Calculated properties

DFT-r2SCAN run on Mg6NiCu (space group Amm2) finished: hull distance = 97 meV/atom, cohesion energy = 2.34 eV atom⁻¹, DOS at the Fermi level = 0.37 per eV per atom, band-structure Sommerfeld coefficient γ_band = 6.96 mJ/(mol K²), mass density = 3.08 g/cm^3
DFT-r2SCAN run on La2Rh4GeSb3 (space group P-4m2) finished: hull distance = 13 meV/atom, cohesion energy = 5.06 eV atom⁻¹, DOS at the Fermi level = 0.50 per eV per atom, band-structure Sommerfeld coefficient γ_band = 11.9 mJ/(mol K²), mass density = 8.91 g/cm^3, E_form (SOC) = -0.943 eV atom⁻¹
DFT-r2SCAN run on CaPd4In6 (space group P-6m2) finished: hull distance = 49 meV/atom, cohesion energy = 3.56 eV atom⁻¹, DOS at the Fermi level = 0.34 per eV per atom, band-structure Sommerfeld coefficient γ_band = 8.8 mJ/(mol K²), mass density = 8.37 g/cm^3
DFT-r2SCAN run on La4IrAu2 (space group C2/m) finished: hull distance = 60 meV/atom, cohesion energy = 5.00 eV atom⁻¹, DOS at the Fermi level = 0.88 per eV per atom, band-structure Sommerfeld coefficient γ_band = 14.56 mJ/(mol K²), mass density = 8.86 g/cm^3, E_form (SOC) = -0.757 eV atom⁻¹
DFT-r2SCAN run on Cu7Ag (space group C2/m) finished: hull distance = 56 meV/atom, cohesion energy = 3.71 eV atom⁻¹, DOS at the Fermi level = 0.28 per eV per atom, band-structure Sommerfeld coefficient γ_band = 5.36 mJ/(mol K²), mass density = 9.41 g/cm^3
DFT-r2SCAN run on TaNiIr (space group P63/mmc) finished: hull distance = 33 meV/atom, cohesion energy = 7.09 eV atom⁻¹, DOS at the Fermi level = 0.21 per eV per atom, band-structure Sommerfeld coefficient γ_band = 1.50 mJ/(mol K²), mass density = 17.14 g/cm^3, E_form (SOC) = -0.525 eV atom⁻¹
DFT-r2SCAN run on Sc3Rh4In (space group R-3m) finished: hull distance = 12 meV/atom, cohesion energy = 5.53 eV atom⁻¹, DOS at the Fermi level = 0.20 per eV per atom, band-structure Sommerfeld coefficient γ_band = 3.84 mJ/(mol K²), mass density = 8.36 g/cm^3
DFT-r2SCAN run on Zr3PdPt2ZnGa2 (space group Amm2) finished: hull distance = 0.0 meV/atom, cohesion energy = 5.35 eV atom⁻¹, DOS at the Fermi level = 0.32 per eV per atom, band-structure Sommerfeld coefficient γ_band = 6.84 mJ/(mol K²), mass density = 10.32 g/cm^3, E_form (SOC) = -0.940 eV atom⁻¹
DFT-r2SCAN run on Sc3AgZn8 (space group R3m) finished: hull distance = 25 meV/atom, cohesion energy = 2.55 eV atom⁻¹, DOS at the Fermi level = 0.47 per eV per atom, band-structure Sommerfeld coefficient γ_band = 13.4 mJ/(mol K²), mass density = 6.57 g/cm^3
DFT-r2SCAN run on SmPtSn (space group Pnma) (remark: 4f levels left out) finished: hull distance = 9 meV/atom, DOS at the Fermi level = 0.48 per eV per atom, band-structure Sommerfeld coefficient γ_band = 3.39 mJ/(mol K²), mass density = 11.37 g/cm^3, E_form (SOC) = -1.146 eV atom⁻¹
DFT-r2SCAN run on Am4O4S3 (space group Amm2) finished: hull distance = 25 meV/atom, cohesion energy = 5.31 eV atom⁻¹, DOS at the Fermi level = 0.39 per eV per atom, band-structure Sommerfeld coefficient γ_band = 10.2 mJ/(mol K²), mass density = 9.41 g/cm^3, E_form (SOC) = -2.710 eV atom⁻¹
DFT-r2SCAN run on La2Pd2Si3 (space group Cmcm) finished: hull distance = 98 meV/atom, cohesion energy = 5.18 eV atom⁻¹, DOS at the Fermi level = 0.43 per eV per atom, band-structure Sommerfeld coefficient γ_band = 7.07 mJ/(mol K²), mass density = 6.76 g/cm^3